Simulation summary

With mBEEF, we obtain for tetragonal PtZn2In [I-4m2, tetragonal] a cell volume V of 126.0 Å³ and a number of atoms in the cell of 8.